Simulation summary

| Crystal | Symmetry | System | Functional | Result |
|---|---|---|---|---|
| Ti4Pt3NiGe4 | R3m, rhombohedral | - | PET-OMat-S (machine-learned potential) | polycrystalline shear modulus in the Voigt-Reuss-Hill approximation 61.88 GPa; E_Hill 163.0 GPa; elastic stiffness coefficient c11 238.9 GPa; elastic stiffness coefficient c12 109.3 GPa; elastic stiffness coefficient c13 95.69 GPa; elastic stiffness coefficient c33 255.9 GPa |
| Li2RuIrNi2Ga2 | P-4m2, tetragonal | SL with (m, n) = (1, 1) | SevenNet-l3i5 (machine-learned potential) | polycrystalline shear modulus in the Voigt-Reuss-Hill approximation 51.05 GPa; E_Hill 139.3 GPa; Poisson's ratio (Hill) 0.364; speed of sound (longitudinal, polycrystalline) 5.055 km s⁻¹; shear sound speed (polycrystalline) 2.335 km s⁻¹; Debye temperature from elastic constants 337.4 K |
| Mg2Ir2Ga3 | C2/m | - | PET-OMat-S (machine-learned potential) | polycrystalline shear modulus in the Voigt-Reuss-Hill approximation 38.97 GPa; E_Hill 102.0 GPa; Poisson's ratio (Hill) 0.308; speed of sound (longitudinal, polycrystalline) 4.007 km s⁻¹; shear sound speed (polycrystalline) 2.109 km s⁻¹; Debye temperature from elastic constants 271.0 K |
| Ca4Pd4AsP3 | Fmm2, orthorhombic | - | PET-OMat-S (machine-learned potential) | polycrystalline shear modulus in the Voigt-Reuss-Hill approximation 24.21 GPa; E_Hill 65.28 GPa; maximum zone-centre vibrational frequency of the computational cell 340.8 cm^-1; alloy formation enthalpy from the P-6m2 parent compounds CaPdAs and CaPdP -0.321 meV/atom; Poisson's ratio (Hill) 0.348; speed of sound (longitudinal, polycrystalline) 4.559 km s⁻¹ |
| Zn2SnSiO6 | R3 | - | SevenNet-l3i5+D3(BJ) (machine-learned potential) | polycrystalline shear modulus in the Voigt-Reuss-Hill approximation 96.94 GPa; E_Hill 251.5 GPa; elastic stiffness coefficient c11 376.7 GPa; elastic stiffness coefficient c12 167.8 GPa; elastic stiffness coefficient c13 128.8 GPa; elastic stiffness coefficient c33 284.4 GPa |
| InNbCu4 | F-43m, cubic | - | PET-OMat-S (machine-learned potential) | polycrystalline shear modulus in the Voigt-Reuss-Hill approximation 36.01 GPa; E_Hill 98.87 GPa; elastic stiffness coefficient c11 155.6 GPa; elastic stiffness coefficient c12 116.4 GPa; elastic stiffness coefficient c44 54.04 GPa; Poisson's ratio (Hill) 0.373 |
| Sc3CuNi2 | P4/mmm, tetragonal | - | MACE-MPA-0 (machine-learned potential) | polycrystalline shear modulus in the Voigt-Reuss-Hill approximation 45.01 GPa; E_Hill 117.3 GPa; elastic stiffness coefficient c11 162.5 GPa; elastic stiffness coefficient c12 66.49 GPa; elastic stiffness coefficient c13 66.25 GPa; elastic stiffness coefficient c33 172.2 GPa |
| MoZnAl2 | I-4m2, tetragonal | - | HSE06 | polycrystalline shear modulus in the Voigt-Reuss-Hill approximation 112.9 GPa; E_Hill 270.6 GPa; elastic stiffness coefficient c11 270.2 GPa; elastic stiffness coefficient c12 128.6 GPa; elastic stiffness coefficient c13 61.26 GPa; elastic stiffness coefficient c33 305.4 GPa |
| InGa4P2As3 | R3m, rhombohedral | - | PET-OMAD-S (machine-learned potential) | polycrystalline shear modulus in the Voigt-Reuss-Hill approximation 35.33 GPa; E_Hill 89.91 GPa; elastic stiffness coefficient c11 120.3 GPa; elastic stiffness coefficient c12 42.20 GPa; elastic stiffness coefficient c13 34.00 GPa; elastic stiffness coefficient c33 132.1 GPa |
| Ca4Se3Te | I4/mmm, tetragonal | - | PET-MAD-S 1.6 (machine-learned potential) | polycrystalline shear modulus in the Voigt-Reuss-Hill approximation 32.60 GPa; E_Hill 79.60 GPa; elastic stiffness coefficient c11 104.3 GPa; elastic stiffness coefficient c12 18.63 GPa; elastic stiffness coefficient c13 18.73 GPa; elastic stiffness coefficient c33 107.1 GPa |
| Ba2GaSbO6 | Fm-3m, cubic | - | PBEsol | polycrystalline shear modulus in the Voigt-Reuss-Hill approximation 89.35 GPa; E_Hill 224.4 GPa; elastic stiffness coefficient c11 234.3 GPa; elastic stiffness coefficient c12 112.2 GPa; elastic stiffness coefficient c44 115.3 GPa |
| MgCdSc4O2 | R-3m, rhombohedral | SL with (m, n) = (1, 1) | SevenNet-l3i5 (machine-learned potential) | polycrystalline shear modulus in the Voigt-Reuss-Hill approximation 49.23 GPa; E_Hill 130.2 GPa; elastic stiffness coefficient c11 200.8 GPa; elastic stiffness coefficient c12 98.56 GPa; elastic stiffness coefficient c13 75.53 GPa; elastic stiffness coefficient c33 200.8 GPa |
| Ti5Fe | Cmmm, orthorhombic | - | r2SCAN | polycrystalline shear modulus in the Voigt-Reuss-Hill approximation 64.28 GPa; E_Hill 166.3 GPa; Poisson's ratio (Hill) 0.294; speed of sound (longitudinal, polycrystalline) 6.497 km s⁻¹; shear sound speed (polycrystalline) 3.511 km s⁻¹; Debye temperature from elastic constants 466.2 K |
| Ag2Cu3 | C2/m | - | EAM (force field) | polycrystalline shear modulus in the Voigt-Reuss-Hill approximation 20.63 GPa; E_Hill 58.27 GPa; Poisson's ratio (Hill) 0.412; speed of sound (longitudinal, polycrystalline) 3.848 km s⁻¹; shear sound speed (polycrystalline) 1.485 km s⁻¹; Debye temperature from elastic constants 205.9 K |
| Ta2RuNiSn2 | I-42d, tetragonal | - | MACE-MPA-0 (machine-learned potential) | polycrystalline shear modulus in the Voigt-Reuss-Hill approximation 56.47 GPa; E_Hill 153.7 GPa; elastic stiffness coefficient c11 275.9 GPa; elastic stiffness coefficient c12 145.3 GPa; elastic stiffness coefficient c13 136.2 GPa; elastic stiffness coefficient c33 272.4 GPa |
| Tl2GaAl2N5 | I-4m2, tetragonal | - | PET-OMat-S+D3(BJ) (machine-learned potential) | polycrystalline shear modulus in the Voigt-Reuss-Hill approximation 58.24 GPa; E_Hill 154.5 GPa; elastic stiffness coefficient c11 262.8 GPa; elastic stiffness coefficient c12 57.46 GPa; elastic stiffness coefficient c13 123.0 GPa; elastic stiffness coefficient c33 201.6 GPa |